Calculated properties

Crystal & Symmetry & Method & Result \\
\hline
In7ZnBa2 & P-4m2, No. 115 & r2SCAN & energy above hull 20 meV/atom; cohesive energy 2.71 eV/atom; states at Fermi level 0.31 per eV per atom; unenhanced Sommerfeld coefficient 7.4 mJ/(mol K²); density 6.53 g/cm³ \\
Al8Fe4Nd & I4/mmm, No. 139 & r2SCAN & energy above hull 0.0 meV/atom; states at Fermi level 0.53 per eV per atom; unenhanced Sommerfeld coefficient 16.2 mJ/(mol K²); density 4.99 g/cm³; net moment without 4f moments 7.38 μB per formula unit \\